{"formula": "lanthanum polyphosphate", "sg": "C2221", "xc": "r2SCAN+U ΔSCF, scaled to measurement", "estimated lowest 4f→5d absorption energy of Ce³⁺ [eV]": 4.25}
{"formula": "Ba2Zn2(PO4)2(SeO3)", "sg": "P21/c", "xc": "r2SCAN+U ΔSCF, scaled to measurement", "estimated lowest 4f→5d absorption energy of Ce³⁺ [eV]": 4.28}
{"formula": "Sr-fresnoite (Sr2TiSi2O8)", "xc": "r2SCAN+U ΔSCF, scaled to measurement", "estimated lowest 4f→5d absorption energy of Ce³⁺ [eV]": 3.62}